At the r²SCAN + SOC level, electron transport in Ag2F6MgSr (space group #14) shows a peak relaxation-time-normalized power factor at room temperature of 3.0 ×10¹⁰ W/(m K² s), a peak relaxation-time-normalized power factor at 600 K of 8.4 ×10¹⁰ W/(m K² s) and a peak relaxation-time-normalized power factor at 900 K of 15 ×10¹⁰ W/(m K² s).